DFT results

formula, space group, theory, result
KSeS7, "Cm, no. 8", r²SCAN+D3(BJ), cell volume 481.3 Å³; number of atoms in the cell 18
MgZnGe2Sb4, "I-4, no. 82", DFT-PBEsol, cell volume 474.7 Å³; number of formula units Z 2; volume per atom 29.67 Å³
calcium magnesium titanium nitride CaMgTi2N4, "R-3m, no. 166", DFT-r2SCAN, cell volume (hexagonal axes) 254.9 Å³; number of formula units Z 3
chalcopyrite silver aluminum selenide, -, r²SCAN+D4, cell volume 389.0 Å³; number of atoms in the cell 16
Sc4AlInSi4, P4/m, SCAN+rVV10, cell volume 178.1 Å³; number of atoms in the cell 10
gadolinium vanadium chromium phosphide Gd2V2Cr2P5, "Ibam, no. 72", PBE+U, cell volume 675.8 Å³; number of formula units Z 4
TaFe4Hg intermetallic, "F-43m, no. 216", DFT (LDA), cell volume 299.5 Å³; number of atoms in the cell 24
KCaLa(O2)F4, "Cm, no. 8", DFT-PBEsol, cell volume 289.1 Å³; number of formula units Z 2
La2CF2, "P-3m1, no. 164", DFT-PBEsol, cell volume 88.46 Å³; number of formula units Z 1
Sb10Se3, "R-3m, no. 166", r²SCAN+rVV10, "cell volume (hexagonal axes, Z = 3) 1149 Å³; volume per atom 29.45 Å³"
Li2TeBr6, "R-3, no. 148", vdW-DF-cx, "cell volume (hexagonal axes, 27 atoms) 716.5 Å³; volume per atom 26.54 Å³"
rubidium iridium boride RbIr2B2, "I4/mmm, no. 139", DFT-r2SCAN, cell volume 193.4 Å³; number of atoms in the cell 10